First-principles data

Q: What does r2SCAN and PBEsol+U give for In2AlCrS6 in C2/c?
A: The frequency of the highest polar LO mode is 410 cm-1.

Q: What does r2SCAN+U and HSE06 give for NiMnV4O12 in C2?
A: The frequency of the highest polar LO mode is 1028 cm-1.

Q: What does r2SCAN and r2SCAN+rVV10 give for SmSI in R-3m?
A: The frequency of the highest polar LO mode is 311 cm-1.

Q: What does r2SCAN and r2SCAN+rVV10 give for KPrSiSe4 in P21?
A: The frequency of the highest polar LO mode is 474 cm-1.

Task: estimate the DFT (r2SCAN) result for half-Heusler TiPdSn in F-43m.
Answer: frequency of the highest polar LO mode 243 cm-1

Task: estimate the r2SCAN+U and HSE06 result for Ba2YWO6 in P42/m.
Answer: frequency of the highest polar LO mode 702 cm-1

Q: What does r2SCAN+U and HSE06 give for NiSiF6 in R-3?
A: The frequency of the highest polar LO mode is 857 cm-1.

Q: What does DFT (r2SCAN) give for MgB9N in R-3m?
A: The frequency of the highest polar LO mode is 1154 cm-1.

Task: estimate the r2SCAN and r2SCAN+rVV10 result for LaGaSe2 in Pm.
Answer: frequency of the highest polar LO mode 239 cm-1

Task: estimate the r2SCAN and r2SCAN+rVV10 result for K2CuTaSe4 in Fddd.
Answer: frequency of the highest polar LO mode 298 cm-1

Task: estimate the r2SCAN and HSE06 result for CuZrF6 in P-1.
Answer: frequency of the highest polar LO mode 659 cm-1

Q: What does r2SCAN and r2SCAN+rVV10 give for K4CdBr6 in R-3c?
A: The frequency of the highest polar LO mode is 183 cm-1.

Q: What does PBEsol+U give for AgBiFe2O6(O2) in P1?
A: The frequency of the highest polar LO mode is 1000 cm-1.

Task: estimate the DFT (r2SCAN) result for BaLa2O4 in Fd-3m.
Answer: frequency of the highest polar LO mode 492 cm-1

Task: estimate the r2SCAN+U and HSE06 result for CoCrO3 in R-3.
Answer: frequency of the highest polar LO mode 735 cm-1

Task: estimate the r2SCAN and r2SCAN+rVV10 result for GaCl2 in Pnna.
Answer: frequency of the highest polar LO mode 394 cm-1

Q: What does DFT (r2SCAN) give for BaCO3 in R3m?
A: The frequency of the highest polar LO mode is 1525 cm-1.

Task: estimate the DFT (r2SCAN) result for Ba2Ga6O11 in Pnnm.
Answer: frequency of the highest polar LO mode 804 cm-1

Task: estimate the r2SCAN+U and HSE06 result for Ni3Mo2O8(SeO3) in P-1.
Answer: frequency of the highest polar LO mode 1011 cm-1

Q: What does DFT (r2SCAN) give for Sm2O2S in P-3m1?
A: The frequency of the highest polar LO mode is 544 cm-1.

Q: What does DFT (r2SCAN) give for B4TeO8 in C2/c?
A: The frequency of the highest polar LO mode is 1342 cm-1.

Q: What does r2SCAN and r2SCAN+rVV10 give for Ca2ZrSe4 in Pbam?
A: The frequency of the highest polar LO mode is 270 cm-1.

Task: estimate the r2SCAN and HSE06 result for Ag2PdCr2S6 in C2/m.
Answer: frequency of the highest polar LO mode 395 cm-1

Task: estimate the DFT (r2SCAN) result for SrCa3Hf4O12 in Pm.
Answer: frequency of the highest polar LO mode 798 cm-1

Q: What does DFT (r2SCAN) give for BaZr4(AsO4)6 in R-3?
A: The frequency of the highest polar LO mode is 1027 cm-1.

Q: What does r2SCAN and HSE06 give for Ba2AgTeO6 in I4/m?
A: The frequency of the highest polar LO mode is 683 cm-1.

Task: estimate the DFT (r2SCAN) result for Ca2MgMoO6 in P21/c.
Answer: frequency of the highest polar LO mode 774 cm-1

Q: What does r2SCAN and r2SCAN+rVV10 give for Rb2PrCl5 in Pnma?
A: The frequency of the highest polar LO mode is 257 cm-1.

Task: estimate the r2SCAN+U+rVV10 and HSE06 result for K3MoCl6 in P21/c.
Answer: frequency of the highest polar LO mode 332 cm-1

Task: estimate the DFT (r2SCAN) result for BaEr2S4 in Pnma.
Answer: frequency of the highest polar LO mode 332 cm-1

Q: What does r2SCAN+U and HSE06 give for MnTi2GeO6 in R3?
A: The frequency of the highest polar LO mode is 736 cm-1.

Task: estimate the DFT (r2SCAN) result for Li2W2O7 in P-1.
Answer: frequency of the highest polar LO mode 1000 cm-1